Computed values

Crystal & Symmetry & Case & Functional & Remark & Result \\
\hline
ZnRuNi2 & P4/mmm & - & r2SCAN meta-GGA & - & ρλ along the worst axis 22.2 ×10⁻¹⁶ Ω m² \\
SnGe & Pmna & - & HSE06 hybrid DFT & - & V/N 28.7 Å³ per atom \\
ordered PbZr0.75Ti0.25O3 & R3m & - & HSE06 hybrid DFT & - & calculated band gap 4.06 eV \\
Ca2YAgS4 & P2/m & - & r2SCAN shifted to the HSE06 gap & - & calculated absorption onset energy minus bandgap 1.25 eV; absorption threshold for vertical transitions at α = 10 μm⁻¹ 3.86 eV; direct contribution to the absorption coefficient at 589 nm 0.00 per μm; ideal solar cell efficiency for a 0.5 μm thick absorber with direct absorption only 2.6 % \\
tetragonal Sn (100) on tetragonal MgAs4 (101) & - & - & r2SCAN+rVV10 & this method failed a lab check: work of separation & work of separation 0.73 J m-2 \\
Ca7Si3N2 & P2/m & - & r2SCAN meta-GGA & - & σ_abs/V for a small spherical nanoparticle in water at λ = 400–700 nm 11 μm²/μm³; σ_abs/V for a small spherical nanoparticle in water at λ = 700–1350 nm 5.5 μm²/μm³ \\
SrTe3O8 & P4_2/m & Cl_O, Wyckoff position 8k (0.19, 0.59, 0.19), at the defect's most favourable chemical potential limit & r2SCAN with HSE06 band edges & - & defect formation energy with E_F halfway between the VBM and CBM 1.88 eV \\
Ti2Se3 & Cc & - & r2SCAN meta-GGA & - & ρλ along the worst axis 303 ×10⁻¹⁶ Ω m² \\
Ir2Ag2O5 & Cmc2_1 & - & r2SCAN meta-GGA & - & ρ 10.43 g/cm³; signed distance to the hull of all other phases (positive above) 58 meV atom⁻¹; energy of cohesion 4.42 eV atom⁻¹; DOS(E_F) 0.31 per eV per atom \\
AuIr3La2Si4 & P-4m2 & - & r2SCAN meta-GGA & - & zz component of the La electric-field-gradient tensor in its principal axis system 6.68 ×10²¹ V/m²; (V_xx − V_yy)/V_zz at the La site 0.49; absolute value of eQV_zz/h at the lanthanum nucleus 33.3 MHz; position of the highest-frequency peak in the lanthanum NQR spectrum 6.95 MHz \\
Pt5Pd5Hf2 & C2/m & - & r2SCAN meta-GGA & - & spectral width of the indefinite-permittivity range 0.00 eV; average interband dielectric loss factor ε″ over the 800–2500 nm band 45 \\
MoPO4F & C2/m & - & HSE06 hybrid DFT & - & calculated band gap 2.01 eV \\
Mn2Te3Se & Pm & - & r2SCAN+rVV10 & - & density of states at the Fermi level with spin-orbit coupling 0.40 per eV per atom \\
bcc Ta (110)/cubic BAs (110) interface & - & - & r2SCAN+rVV10 with HSE06 band edges & this method failed a lab check: a barrier's change between two metals on one substrate & n-type barrier height 0.98 eV; p-type barrier height 0.78 eV \\
HgGeBi2 & I-42d & - & r2SCAN meta-GGA & - & a 6.639 Å; c-axis length 12.74 Å; ρ 8.176 g/cm³; mean nearest-neighbor separation 2.804 Å; min. Ge–1NN distance 2.771 Å; maximum first-shell Ge–neighbour separation r_max 2.771 Å \\
ordered K0.5Li0.5PaS3 & R3 & - & r2SCAN+rVV10 & - & enthalpy of formation -1.68 eV atom⁻¹ \\
C16H14N4OS & P-1 & - & HSE06 hybrid DFT & - & calculated minimum vertical gap between the valence and conduction bands 3.92 eV; calculated band gap with SOC 3.85 eV \\
Al2MnS2Se2 & P1 & - & DFT (PBEsol) & - & compression modulus 40 GPa \\
GaInCu & F-43m & - & r2SCAN meta-GGA & - & unscreened intraband plasma energy 8.70 eV; ħω of the lowest plasmon 12.94 eV; solar absorptance of an opaque sample 21 %; daylight transmission at 10 nm thickness 9 %; average interband dielectric loss factor ε″ over the 800–2500 nm band 24 \\
cubic Laves phase Co2Hf & - & - & DFT (PBEsol) & - & spin moment per Hf atom 0.04 μ_B; spin moment per Co atom 0.28 μ_B \\
Ga3Cu4MgCa2 & P-4m2 & - & DFT (PBEsol) & - & lowest zone-centre optic mode frequency (negative when imaginary) 39.59 1/cm \\
manganese metasilicate clinopyroxene & - & - & derived from displacements and Berry phases for the dielectric response (r2SCAN+U) & - & frequency of the softest polar mode 128 1/cm \\
monolayer TiS3 on VN(100) & - & - & r2SCAN+rVV10 & the sheet didn't stay whole & unrelaxed separation energy per unit area 0.917 J m-2; interlayer distance 2.78 Å; contact work function 3.80 eV; VL shift on addition of the two-dimensional layer 1.06 eV \\
Y8SiP3Te4 & R-3m & - & r2SCAN+rVV10 & - & 450 nm reflectance 31 %; 550 nm reflectance 28 %; 633 nm reflectance 31 %; 650 nm reflectance 31 % \\